Calculated properties

Task: estimate the r2SCAN with the coupling to phonons result for CrAlB (Cmcm) (spin-orbit: if heavy).
Answer: Sommerfeld coefficient γ (r2SCAN, SOC-corrected where applicable) 2.35 mJ/(mol K²)